Computed values

Calculations on C4 Nb3 Ti1 (Cmmm) with r2SCAN meta-GGA yield a r2SCAN work of adhesion to Ru(0001) of 2.88 J/m².